DFT results

At the SevenNet-l3i5 (machine-learned potential) level, CsKMoOF₅ [Imm2] shows a volume of the conventional unit cell (18 atoms) of 387.6 Å³ and a volume per atom of 21.53 Å³.